DFT results

Within r2SCAN+rVV10, Gd2CBr (space group R-3m) is found to have a total spin moment per formula unit of 14.66 μB.